DFT results

Crystal; Space group; observed; Theory; Result
monoclinic CuO8Rh3Sr2; Cm; -; r2SCAN shifted to the HSE06 gap; "long-wavelength refractive index 3.03; ε_∞ 9.18; index of refraction at 589 nm 1.95; birefringence Δn at long wavelengths 0.947; birefringence Δn at 589 nm 0.788; absorption threshold for vertical transitions at α = 1 μm⁻¹ 1.01 eV"
monoclinic Ca2GaO6Sb; P21/c; -; r2SCAN shifted to the HSE06 gap; "long-wavelength refractive index 1.92; ε_∞ 3.68; index of refraction at 589 nm 1.95; birefringence Δn at long wavelengths 0.011; birefringence Δn at 589 nm 0.012; Abbe number 39"
AcAlOsO6; P312; -; r2SCAN shifted to the HSE06 gap; "long-wavelength refractive index 2.33; ε_∞ 5.44; index of refraction at 589 nm 1.96; birefringence Δn at long wavelengths 0.229; birefringence Δn at 589 nm 0.716; absorption threshold for vertical transitions at α = 1 μm⁻¹ 1.56 eV"
rhombohedral IrK3O6Pb; R-3c; -; r2SCAN shifted to the HSE06 gap; "long-wavelength refractive index 2.47; ε_∞ 6.09; birefringence Δn at long wavelengths 1.170; birefringence Δn at 589 nm 4.669; absorption threshold for vertical transitions at α = 1 μm⁻¹ 1.79 eV"
monoclinic Ba2Cu2S5Zr; C2/m; -; r2SCAN shifted to the HSE06 gap; "long-wavelength refractive index 2.70; ε_∞ 7.28; index of refraction at 589 nm 2.93; birefringence Δn at long wavelengths 0.291; birefringence Δn at 589 nm 0.543; absorption threshold for vertical transitions at α = 1 μm⁻¹ 1.25 eV"
triclinic C15H12N2O6; P-1; -; r2SCAN+rVV10 shifted to the HSE06 gap; "long-wavelength refractive index 1.76; ε_∞ 3.10; index of refraction at 589 nm 1.80; birefringence Δn at long wavelengths 0.243; birefringence Δn at 589 nm 0.270; Abbe number 23"
tetragonal Cs2H4Sr; I4/mmm; -; r2SCAN+rVV10 shifted to the HSE06 gap; "long-wavelength refractive index 1.70; ε_∞ 2.90; index of refraction at 589 nm 1.76; birefringence Δn at long wavelengths 0.003; birefringence Δn at 589 nm 0.002; Abbe number 18"
rhombohedral AuF6Ru; R-3; -; r2SCAN shifted to the HSE06 gap; "long-wavelength refractive index 3.01; ε_∞ 9.03; index of refraction at 589 nm 0.91; birefringence Δn at long wavelengths 0.303; birefringence Δn at 589 nm 0.632; absorption threshold for vertical transitions at α = 1 μm⁻¹ 1.04 eV"
triclinic C21H15ClO2S; P-1; -; r2SCAN+rVV10 shifted to the HSE06 gap; "long-wavelength refractive index 1.90; ε_∞ 3.59; index of refraction at 589 nm 1.99; birefringence Δn at long wavelengths 0.440; birefringence Δn at 589 nm 0.560; Abbe number 11"
triclinic F8Pb2Re; P-1; -; r2SCAN+rVV10 shifted to the HSE06 gap; "long-wavelength refractive index 1.77; ε_∞ 3.14; index of refraction at 589 nm 1.80; birefringence Δn at long wavelengths 0.026; birefringence Δn at 589 nm 0.028; Abbe number 44"
cubic Ca6FNPb2; Fm-3m; -; r2SCAN shifted to the HSE06 gap; "long-wavelength refractive index 3.74; ε_∞ 14.0; index of refraction at 589 nm 3.58; absorption threshold for vertical transitions at α = 1 μm⁻¹ 0.64 eV; calculated energy difference ΔE (absorption onset minus band gap) 0.01 eV; absorption threshold for vertical transitions at α = 10 μm⁻¹ 1.16 eV"
monoclinic Ba2LaO6W; P21/c; -; r2SCAN+U shifted to the HSE06 gap; "long-wavelength refractive index 2.23; ε_∞ 4.95; index of refraction at 589 nm 2.06; birefringence Δn at long wavelengths 0.053; birefringence Δn at 589 nm 0.170; absorption threshold for vertical transitions at α = 1 μm⁻¹ 1.56 eV"
tetragonal BaNa2O4Ti; I-42m; -; r2SCAN shifted to the HSE06 gap; "long-wavelength refractive index 1.81; ε_∞ 3.27; index of refraction at 589 nm 1.84; birefringence Δn at long wavelengths 0.011; birefringence Δn at 589 nm 0.010; Abbe number 36"
orthorhombic silver bismuth ditelluride; Pnma; -; r2SCAN+rVV10 shifted to the HSE06 gap; "long-wavelength refractive index 4.07; ε_∞ 16.6; index of refraction at 589 nm 5.49; birefringence Δn at long wavelengths 0.245; birefringence Δn at 589 nm 0.402; absorption threshold for vertical transitions at α = 1 μm⁻¹ 1.44 eV"
triclinic C4H5IN4O2; P-1; -; r2SCAN+rVV10 shifted to the HSE06 gap; "long-wavelength refractive index 1.84; ε_∞ 3.38; index of refraction at 589 nm 1.90; birefringence Δn at long wavelengths 0.470; birefringence Δn at 589 nm 0.537; Abbe number 16"
trigonal Cl6LiPbY; P-31c; -; r2SCAN shifted to the HSE06 gap + SOC; "long-wavelength refractive index 1.89; ε_∞ 3.56; index of refraction at 589 nm 1.94; birefringence Δn at long wavelengths 0.006; birefringence Δn at 589 nm 0.004; Abbe number 23"
rhombohedral BiCd2HoO6; R3; -; r2SCAN shifted to the HSE06 gap; "long-wavelength refractive index 2.11; ε_∞ 4.44; index of refraction at 589 nm 2.20; birefringence Δn at long wavelengths 0.045; birefringence Δn at 589 nm 0.047; absorption threshold for vertical transitions at α = 1 μm⁻¹ 3.10 eV"
triclinic C11H9CuN2O6P; P-1; -; r2SCAN+rVV10 shifted to the HSE06 gap; "long-wavelength refractive index 1.79; ε_∞ 3.19; index of refraction at 589 nm 1.83; birefringence Δn at long wavelengths 0.358; birefringence Δn at 589 nm 0.409; Abbe number 22"
monoclinic CrNp2S6Tl3; C2/m; -; r2SCAN shifted to the HSE06 gap; "long-wavelength refractive index 3.12; ε_∞ 9.70; index of refraction at 589 nm 2.73; birefringence Δn at long wavelengths 0.447; birefringence Δn at 589 nm 0.485; absorption threshold for vertical transitions at α = 1 μm⁻¹ 1.02 eV"
monoclinic vanadyl trifluoride; Cm; -; r2SCAN+rVV10 shifted to the HSE06 gap; "long-wavelength refractive index 1.85; ε_∞ 3.42; index of refraction at 589 nm 1.89; birefringence Δn at long wavelengths 0.186; birefringence Δn at 589 nm 0.197; Abbe number 28"
Na4Y3UTe8; R-3m; -; r2SCAN+rVV10 shifted to the HSE06 gap; "long-wavelength refractive index 2.57; ε_∞ 6.59; index of refraction at 589 nm 2.57; birefringence Δn at long wavelengths 0.213; birefringence Δn at 589 nm 0.113; absorption threshold for vertical transitions at α = 1 μm⁻¹ 1.33 eV"
C8H11NO2S; P-1; -; r2SCAN+rVV10 shifted to the HSE06 gap; "long-wavelength refractive index 1.72; ε_∞ 2.97; index of refraction at 589 nm 1.76; birefringence Δn at long wavelengths 0.275; birefringence Δn at 589 nm 0.307; Abbe number 29"
orthorhombic FeLi3Na2O4; Pnnm; -; r2SCAN+U shifted to the HSE06 gap; "long-wavelength refractive index 1.71; ε_∞ 2.92; index of refraction at 589 nm 1.74; birefringence Δn at long wavelengths 0.021; birefringence Δn at 589 nm 0.023; Abbe number 29"
monoclinic O11Pb2Te3U; P21/c; -; r2SCAN shifted to the HSE06 gap; "long-wavelength refractive index 2.11; ε_∞ 4.47; index of refraction at 589 nm 2.18; birefringence Δn at long wavelengths 0.060; birefringence Δn at 589 nm 0.050; Abbe number 22"
Zn2(PO4)(OH); P-1; refractive index = 1.705 (tarbuttite, at 589 nm, middle principal value); r2SCAN shifted to the HSE06 gap; "long-wavelength refractive index 1.67; ε_∞ 2.78; index of refraction at 589 nm 1.68; birefringence Δn at long wavelengths 0.030; birefringence Δn at 589 nm 0.031; Abbe number 67"
orthorhombic BaPdS2; Cmcm; -; r2SCAN+rVV10 shifted to the HSE06 gap; "long-wavelength refractive index 2.62; ε_∞ 6.86; index of refraction at 589 nm 3.00; birefringence Δn at long wavelengths 0.412; birefringence Δn at 589 nm 0.991; absorption threshold for vertical transitions at α = 1 μm⁻¹ 1.87 eV"
orthorhombic As3K3Na2Sn; Cmce; -; r2SCAN+rVV10 shifted to the HSE06 gap; "long-wavelength refractive index 2.64; ε_∞ 6.99; index of refraction at 589 nm 3.21; birefringence Δn at long wavelengths 0.120; birefringence Δn at 589 nm 0.258; absorption threshold for vertical transitions at α = 1 μm⁻¹ 1.47 eV"
tetragonal CaCs2F6Sr; P4/mmm; -; r2SCAN shifted to the HSE06 gap; "long-wavelength refractive index 1.49; ε_∞ 2.21; index of refraction at 589 nm 1.49; birefringence Δn at long wavelengths 0.001; birefringence Δn at 589 nm 0.001; Abbe number 88"
monoclinic C5H9LiO2; P21/c; -; r2SCAN+rVV10 shifted to the HSE06 gap; "long-wavelength refractive index 1.54; ε_∞ 2.36; index of refraction at 589 nm 1.55; birefringence Δn at long wavelengths 0.069; birefringence Δn at 589 nm 0.073; Abbe number 68"
triclinic CaMn3O15Si5Zn; P-1; -; r2SCAN+U shifted to the HSE06 gap; "long-wavelength refractive index 1.70; ε_∞ 2.88; index of refraction at 589 nm 1.71; birefringence Δn at long wavelengths 0.010; birefringence Δn at 589 nm 0.010; Abbe number 59"
monoclinic Ba6STe5; C2/m; -; r2SCAN+rVV10 shifted to the HSE06 gap; "long-wavelength refractive index 2.30; ε_∞ 5.30; index of refraction at 589 nm 2.50; birefringence Δn at long wavelengths 0.002; birefringence Δn at 589 nm 0.004; absorption threshold for vertical transitions at α = 1 μm⁻¹ 2.69 eV"
SrGe2VO7; C2; -; r2SCAN+U shifted to the HSE06 gap; "long-wavelength refractive index 1.93; ε_∞ 3.71; index of refraction at 589 nm 1.98; birefringence Δn at long wavelengths 0.102; birefringence Δn at 589 nm 0.122; Abbe number 23"